[DFT-r2SCAN] La3Ga4Si6 (space group P-3m1, #164): real permittivity ε′ at 633 nm = 3.2, ε″(633 nm) = 18
[DFT-r2SCAN] ErCuAs2 (space group P4/nmm, #129): unscreened free-electron (Drude) plasma energy = 5.40 eV, minimum Drude plasma frequency over polarization directions = 1.29 eV, lowest plasmon energy ħω_pl = 17.38 eV, total solar absorptance of an opaque surface = 46 %, T_vis of a 10 nm film = 37 %, width of the photon-energy range with hyperbolic dispersion = 0.96 eV